DFT results

Sr3Zn3Cd2InGa6 (C2) by PET-MAD-S 1.6 (machine-learned potential) => unit cell volume 653.7 Å³, number of formula units Z 2, volume per atom 21.79 Å³